{"formula": "monoclinic VMo2GeSi5(010)", "sg": "No. 8", "case": "6.8 Å film", "xc": "PBEsol", "electron work function [eV]": 4.26}
{"formula": "tetragonal BaRhAgAs2(100)", "sg": "No. 119", "case": "8.9 Å film", "xc": "PBE", "electron work function [eV]": 3.86}
{"formula": "Heusler Ni2MnSn(110)", "sg": "No. 225", "case": "4.2 Å film", "xc": "PBEsol", "electron work function [eV]": 4.43}
{"formula": "orthorhombic CsNaPd4Ge4(100)", "sg": "No. 26", "xc": "r2SCAN", "electron work function [eV]": 1.12}